First-principles data

Calculations on 1T-NbS2 with vdW-DF3-opt2 yield an average DOS within approximately ±0.4 eV of the Fermi level of 0.537 states/eV per atom. Calculations on NbW2S3Se3 (Cm) with vdW-DF yield an average DOS within approximately ±0.4 eV of the Fermi level of 0.337 states/eV per atom. With WC, we obtain for intermetallic NiPd3Au2Zn2 (Fmmm) an average DOS within approximately ±0.4 eV of the Fermi level of 0.769 states/eV per atom, a spin polarisation of the electronic states near the Fermi level of -27.95 % and a largest on-site spin moment of 0.431 Bohr magnetons. With rev-vdW-DF2, we obtain for the calcium hafnium zirconium phosphide Ca2HfZrP4 (P2/m) an average DOS within approximately ±0.4 eV of the Fermi level of 0.150 states/eV per atom. Calculations on a Ni dopant on a Pt site (NiPt) (site 3 of 3) in platinum phosphide Pt5P2 (C2/c) (x_Ni = 3.33%) with HSE06 yield an average DOS within approximately ±0.4 eV of the Fermi level of 0.296 states/eV per atom. Calculations on Ti3C2Si (P63/mmc) with r2SCAN yield an average DOS within approximately ±0.4 eV of the Fermi level of 0.302 states/eV per atom. Calculations on a neutral Sr vacancy (16-fold site) in Sr5Al5Sn (P-6m2) (44-atom cell) with PBEsol yield an average DOS within approximately ±0.4 eV of the Fermi level of 0.492 states/eV per atom. Calculations on Ga substituting for Al (site 4 of 4) in Pt3Ni4Al7 (P4/mmm) (14.3% Ga) with N12 yield an average DOS within approximately ±0.4 eV of the Fermi level of 0.397 states/eV per atom. With PBEsol, we obtain for an In dopant on a Sc site (InSc) (next to 5 Sb and 1 Te) in Sc4Sb3Te (Cmmm) (1 of 16 replaced) an average DOS within approximately ±0.4 eV of the Fermi level of 0.346 states/eV per atom. When Fe3Al (Fm-3m) is measured, the ordered moment is 2.14 μB (for Fe, Fe I site). With PBEsol, we obtain for intermetallic Fe3Al (P4/mmm) an average DOS within approximately ±0.4 eV of the Fermi level of 1.028 states/eV per atom, a spin polarisation of the electronic states near the Fermi level of -17.24 % and a largest on-site spin moment of 2.393 Bohr magnetons. Calculations on a neutral Ni vacancy (site 1 of 3) in PdNi3N (C2/m) (30-atom cell) with r2SCAN yield an average DOS within approximately ±0.4 eV of the Fermi level of 1.079 states/eV per atom. With HSE06, we obtain for a neutral vacancy on the Mg sublattice (VMg) (site 2 of 5) in intermetallic Mg14AgIn (P4/mmm) (supercell size: 32 atoms) an average DOS within approximately ±0.4 eV of the Fermi level of 0.392 states/eV per atom. With PBEsol, we obtain for a neutral O interstitial defect (O_i) in intermetallic Ba3Sr2Ca (Cmmm) (supercell size: 24 atoms) an average DOS within approximately ±0.4 eV of the Fermi level of 1.338 states/eV per atom. With WC, we obtain for Cu3SbSe4 (I-42m) an average DOS within approximately ±0.4 eV of the Fermi level of 0.379 states/eV per atom. Calculations on In (R-3m) with PBEsol yield an average DOS within approximately ±0.4 eV of the Fermi level of 0.428 states/eV per atom. With HISS+SOC, we obtain for the hafnium tantalum vanadium carbide Hf2TaV3C4 (C2) an average DOS within approximately ±0.4 eV of the Fermi level of 0.256 states/eV per atom and an energy of mixing ΔE_mix (reference states: HfV2C2 and HfTa2C2, both in space group Immm) of 29.70 meV/atom. Calculations on a Pb dopant on an In site (PbIn) in D022 Pd3In (1 of 8 replaced) with r2SCAN+SOC yield an average DOS within approximately ±0.4 eV of the Fermi level of 0.454 states/eV per atom. Calculations on the hafnium titanium copper silicide HfTi2Cu4Si4 (Imm2) with BEEF-vdW yield an average DOS within approximately ±0.4 eV of the Fermi level of 0.520 states/eV per atom. With MVS, we obtain for intermetallic W3MoCu2Co10 (P4/mmm) an average DOS within approximately ±0.4 eV of the Fermi level of 0.868 states/eV per atom, a spin polarisation of the electronic states near the Fermi level of -43.31 % and a largest on-site spin moment of 1.595 Bohr magnetons. Calculations on intermetallic Pt2Pd3Cu (P4/mmm) with PBEsol yield an average DOS within approximately ±0.4 eV of the Fermi level of 1.317 states/eV per atom. Calculations on Sn6Pb5Si5 (P3m1) with PBEsol yield an average DOS within approximately ±0.4 eV of the Fermi level of 0.269 states/eV per atom. Calculations on Se substituting for Te (site 1 of 2) in La8PtAs3Te4 (R-3m) (1 in 8) with r2SCAN+SOC yield an average DOS within approximately ±0.4 eV of the Fermi level of 0.583 states/eV per atom. Calculations on the silver antimonide Ag3Sb (Pmmn) with LDA (VWN) yield an average DOS within approximately ±0.4 eV of the Fermi level of 0.258 states/eV per atom. Calculations on Cu substituting for Ir in W2Ru5Ir (I4/mmm) (1 in 4) with PBEsol yield an average DOS within approximately ±0.4 eV of the Fermi level of 0.780 states/eV per atom.